Calculated properties

When orthorhombic VPd3Au2 in Cmmm is calculated with DFT (r2SCAN) (remark: metallic, and in good metals electrons carry most of the heat), the Pugh's ratio B/G is 3.10, the longitudinal elastic wave velocity (vl) is 4.21 km/s, the shear wave velocity is 2.00 km/s, the average sound velocity is 2.25 km/s, the θD is 268 K and the glass limit of κ_lat is 0.73 W/m·K.

When tetragonal Nb14MoPt in P4/mmm is calculated with DFT (r2SCAN) (remark: metallic, and in good metals electrons carry most of the heat), the Pugh's ratio B/G is 3.25, the longitudinal elastic wave velocity (vl) is 5.35 km/s, the shear wave velocity is 2.50 km/s, the average sound velocity is 2.81 km/s, the θD is 322 K and the glass limit of κ_lat is 0.85 W/m·K.

When hexagonal LaFe3Ge2 in P63/mmc is calculated with DFT (r2SCAN) (remark: metallic, and in good metals electrons carry most of the heat), the Pugh's ratio B/G is 1.83, the longitudinal elastic wave velocity (vl) is 4.95 km/s, the shear wave velocity is 2.78 km/s, the average sound velocity is 3.10 km/s, the θD is 357 K and the glass limit of κ_lat is 0.88 W/m·K.

When monoclinic InCrF3 in C2/m is calculated with r²SCAN+U+rVV10, the Pugh's ratio B/G is 2.27, the longitudinal elastic wave velocity (vl) is 3.13 km/s, the shear wave velocity is 1.65 km/s, the average sound velocity is 1.84 km/s, the θD is 221 K and the glass limit of κ_lat is 0.58 W/m·K.

When tetragonal Y3TaRu4 in P4/mmm is calculated with DFT (r2SCAN) (remark: metallic, and in good metals electrons carry most of the heat), the Pugh's ratio B/G is 2.24, the longitudinal elastic wave velocity (vl) is 4.97 km/s, the shear wave velocity is 2.63 km/s, the average sound velocity is 2.94 km/s, the θD is 331 K and the glass limit of κ_lat is 0.81 W/m·K.

We ran DFT (r2SCAN) on monoclinic dicalcium hexaborate (Ca2B6O11) in P21/c and found that its Pugh's ratio B/G is 1.55, its longitudinal elastic wave velocity (vl) is 7.98 km/s, its shear wave velocity is 4.70 km/s, its average sound velocity is 5.21 km/s, its θD is 727 K and its glass limit of κ_lat is 2.1 W/m·K.

We ran DFT (r2SCAN) on orthorhombic MnGaAl in Amm2 (remark: metallic, and in good metals electrons carry most of the heat) and found that its Pugh's ratio B/G is 1.42, its longitudinal elastic wave velocity (vl) is 5.92 km/s, its shear wave velocity is 3.57 km/s, its average sound velocity is 3.95 km/s, its θD is 464 K and its glass limit of κ_lat is 1.1 W/m·K.

When tetragonal Sr5Al in P4/mmm is calculated with DFT (r2SCAN) (remark: metallic, and in good metals electrons carry most of the heat), the Pugh's ratio B/G is 1.30, the longitudinal elastic wave velocity (vl) is 3.42 km/s, the shear wave velocity is 2.11 km/s, the average sound velocity is 2.32 km/s, the θD is 191 K and the glass limit of κ_lat is 0.33 W/m·K.

When orthorhombic TbCr6Ge6 in Amm2 is calculated with DFT (r2SCAN) (remark: metallic, and in good metals electrons carry most of the heat), the Pugh's ratio B/G is 1.05, the longitudinal elastic wave velocity (vl) is 5.07 km/s, the shear wave velocity is 3.28 km/s, the average sound velocity is 3.60 km/s, the θD is 427 K and the glass limit of κ_lat is 1.0 W/m·K.

We ran DFT (r2SCAN) on paraelectric tin thiohypodiphosphate and found that its Pugh's ratio B/G is 1.59, its longitudinal elastic wave velocity (vl) is 3.26 km/s, its shear wave velocity is 1.91 km/s, its average sound velocity is 2.12 km/s, its θD is 218 K and its glass limit of κ_lat is 0.47 W/m·K.

When tetragonal Hf4Fe4Ge7 in I4/mmm is calculated with DFT (r2SCAN) (remark: metallic, and in good metals electrons carry most of the heat), the Pugh's ratio B/G is 1.55, the longitudinal elastic wave velocity (vl) is 5.00 km/s, the shear wave velocity is 2.94 km/s, the average sound velocity is 3.26 km/s, the θD is 391 K and the glass limit of κ_lat is 0.98 W/m·K.

We ran DFT (r2SCAN) on Rh4ZnIn3 in P4/mmm (remark: metallic, and in good metals electrons carry most of the heat) and found that its Pugh's ratio B/G is 2.27, its longitudinal elastic wave velocity (vl) is 5.09 km/s, its shear wave velocity is 2.68 km/s, its average sound velocity is 3.00 km/s, its θD is 357 K and its glass limit of κ_lat is 0.93 W/m·K.

When tetragonal HfNbIr2 in P4/mmm is calculated with DFT (r2SCAN) (remark: metallic, and in good metals electrons carry most of the heat), the Pugh's ratio B/G is 2.85, the longitudinal elastic wave velocity (vl) is 4.69 km/s, the shear wave velocity is 2.30 km/s, the average sound velocity is 2.58 km/s, the θD is 301 K and the glass limit of κ_lat is 0.80 W/m·K.

When rhombohedral Ta2Cr3Al in R-3m is calculated with DFT (r2SCAN) (remark: metallic, and in good metals electrons carry most of the heat), the Pugh's ratio B/G is 2.21, the longitudinal elastic wave velocity (vl) is 5.83 km/s, the shear wave velocity is 3.10 km/s, the average sound velocity is 3.46 km/s, the θD is 428 K and the glass limit of κ_lat is 1.2 W/m·K.

When tetragonal MnFe2F8 in I-42m is calculated with r²SCAN+U, the Pugh's ratio B/G is 3.08, the longitudinal elastic wave velocity (vl) is 6.06 km/s, the shear wave velocity is 2.89 km/s, the average sound velocity is 3.25 km/s, the θD is 430 K and the glass limit of κ_lat is 1.3 W/m·K.

We ran DFT (r2SCAN) on MgMnRh4Ga2 in P4/mmm (remark: metallic, and in good metals electrons carry most of the heat) and found that its Pugh's ratio B/G is 2.01, its longitudinal elastic wave velocity (vl) is 5.70 km/s, its shear wave velocity is 3.12 km/s, its average sound velocity is 3.48 km/s, its θD is 432 K and its glass limit of κ_lat is 1.2 W/m·K.

When trigonal Y3Zn2Al in P-3m1 is calculated with DFT (r2SCAN) (remark: metallic, and in good metals electrons carry most of the heat), the Pugh's ratio B/G is 1.56, the longitudinal elastic wave velocity (vl) is 4.89 km/s, the shear wave velocity is 2.87 km/s, the average sound velocity is 3.18 km/s, the θD is 333 K and the glass limit of κ_lat is 0.73 W/m·K.

When La2IrAu in R-3m is calculated with DFT (r2SCAN) (remark: metallic, and in good metals electrons carry most of the heat), the Pugh's ratio B/G is 2.51, the longitudinal elastic wave velocity (vl) is 3.18 km/s, the shear wave velocity is 1.62 km/s, the average sound velocity is 1.82 km/s, the θD is 178 K and the glass limit of κ_lat is 0.39 W/m·K.

When C6H8CaN2O8S2 in P-1 is calculated with r²SCAN+rVV10, the Pugh's ratio B/G is 2.37, the longitudinal elastic wave velocity (vl) is 4.78 km/s, the shear wave velocity is 2.48 km/s, the average sound velocity is 2.78 km/s, the θD is 377 K and the glass limit of κ_lat is 1.1 W/m·K.

When tetragonal BaGeAs2 in I-42d is calculated with r²SCAN+rVV10, the Pugh's ratio B/G is 2.14, the longitudinal elastic wave velocity (vl) is 3.74 km/s, the shear wave velocity is 2.01 km/s, the average sound velocity is 2.24 km/s, the θD is 220 K and the glass limit of κ_lat is 0.47 W/m·K.

We ran DFT (r2SCAN) on PtS in P42/mmc and found that its Pugh's ratio B/G is 4.04, its longitudinal elastic wave velocity (vl) is 4.36 km/s, its shear wave velocity is 1.88 km/s, its average sound velocity is 2.12 km/s, its θD is 238 K and its glass limit of κ_lat is 0.64 W/m·K.

When SrCaRu2Ge2 in P4mm is calculated with DFT (r2SCAN) (remark: metallic, and in good metals electrons carry most of the heat), the Pugh's ratio B/G is 1.53, the longitudinal elastic wave velocity (vl) is 4.26 km/s, the shear wave velocity is 2.51 km/s, the average sound velocity is 2.78 km/s, the θD is 296 K and the glass limit of κ_lat is 0.66 W/m·K.

When tetragonal La2MgAg3Al4 in P-4m2 is calculated with DFT (r2SCAN) (remark: metallic, and in good metals electrons carry most of the heat), the Pugh's ratio B/G is 2.08, the longitudinal elastic wave velocity (vl) is 4.69 km/s, the shear wave velocity is 2.54 km/s, the average sound velocity is 2.83 km/s, the θD is 301 K and the glass limit of κ_lat is 0.69 W/m·K.

We ran r²SCAN+U on triclinic YFe2O4 in P-1 and found that its Pugh's ratio B/G is 2.76, its longitudinal elastic wave velocity (vl) is 6.86 km/s, its shear wave velocity is 3.39 km/s, its average sound velocity is 3.81 km/s, its θD is 487 K and its glass limit of κ_lat is 1.4 W/m·K.